First-principles data

Task: estimate the PET-MAD-S 1.6 (machine-learned potential) result for LiZn5 in P-62m.
Answer: cell volume (6 atoms) 82.81 Å³

Q: What does PET-OMat-S (machine-learned potential) give for Nb3MnFe2 in P4/mmm?
A: The cell volume is 87.03 Å³, the number of formula units Z is 1 and the volume per atom is 14.51 Å³.

Q: What does hybrid DFT (HSE06) give for sodium aluminum tungstate in P-3m1?
A: The cell volume is 171.4 Å³ and the number of atoms in the cell is 12.

Q: What does HISS give for In3AlAs3Sb in R3m?
A: The cell volume (hexagonal axes) is 674.0 Å³ and the number of formula units Z is 3.

Task: estimate the hybrid DFT (HSE06) result for Tl2HfAs2O6 in R-3m.
Answer: cell volume (hexagonal axes) 585.4 Å³, number of formula units Z 3 and volume per atom 17.74 Å³

Task: estimate the HSE12s result for BaLaRh2Ge2 in P4mm (remark: doubtful: it relaxed to a cell whose proportions differ from the given one's by over 8%).
Answer: cell volume (Z = 1) 154.4 Å³

Task: estimate the DFT (r2SCAN) result for MgAg6Ga8 in R-3.
Answer: cell volume (hexagonal axes) 810.0 Å³ and number of formula units Z 3

Q: What does DFT-LDA give for HgZn3Se4 in P-43m?
A: The cell volume is 184.1 Å³ and the number of atoms in the cell is 8.

Task: estimate the DFT (r2SCAN) result for Sr8Bi4O17 in Cm.
Answer: cell volume 954.1 Å³, number of atoms in the cell 58 and volume per atom 16.45 Å³

Task: estimate the r²SCAN+rVV10 result for CdIn4P4Se in R3m.
Answer: cell volume (hexagonal axes) 780.3 Å³ and number of formula units Z 3

Q: What does DFT (r2SCAN) give for BaTi2PdAs4 in P63/mmc?
A: The cell volume is 339.7 Å³, the number of atoms in the cell is 16 and the volume per atom is 21.23 Å³.

Task: estimate the MACE-MPA-0 (machine-learned potential) result for In3NPAs in P3m1.
Answer: cell volume (6 atoms) 141.7 Å³ and volume per atom 23.62 Å³

Q: What does MACE-MPA-0 (machine-learned potential) give for GdRuGe2 in P21/m?
A: The cell volume is 158.7 Å³, the number of atoms in the cell is 8 and the volume per atom is 19.84 Å³.

Q: What does PET-OMat-S (machine-learned potential) give for SnSTe in F-43m?
A: The cell volume is 1416 Å³, the number of atoms in the cell is 48 and the volume per atom is 29.50 Å³.

Task: estimate the DFT (PBE) result for RuCo3Si4 in R3.
Answer: cell volume (hexagonal axes, 24 atoms) 277.6 Å³

Q: What does hybrid DFT (HSE06) give for molybdenum phosphide in P-6m2?
A: The cell volume (2 atoms) is 28.16 Å³ and the volume per atom is 14.08 Å³.

Q: What does DFT (r2SCAN) give for Ca3SbBO3 in P63/mmc?
A: The cell volume is 291.5 Å³ and the number of formula units Z is 2.

Q: What does r²SCANh give for Mg2RuH4 in Cmcm?
A: The cell volume is 277.5 Å³, the number of atoms in the cell is 28 and the volume per atom is 9.910 Å³.

Q: What does DFT (PBEsol) give for AlB2 in P6/mmm?
A: The cell volume is 25.48 Å³, the number of atoms in the cell is 3 and the volume per atom is 8.493 Å³.

Task: estimate the DFT (r2SCAN) result for VMn5Co6 in Cmmm.
Answer: cell volume 281.0 Å³ and number of atoms in the cell 24

Q: What does MACE-MPA-0 (a learned potential that was trained on PBE), at its own relaxed structure and not DFT's give for C40 niobium disilicide?
A: The cell volume (9 atoms) is 132.1 Å³.

Task: estimate the DFT (PBEsol) result for CuTaO3 in R-3c.
Answer: cell volume (hexagonal axes) 328.6 Å³ and number of formula units Z 6

Task: estimate the r²SCAN+D3(BJ) result for Bi2STe2 in Cm.
Answer: cell volume (Z = 4) 632.1 Å³

Task: estimate the DFT (r2SCAN) result for TiNbCAs in P-6m2.
Answer: cell volume (Z = 2) 110.1 Å³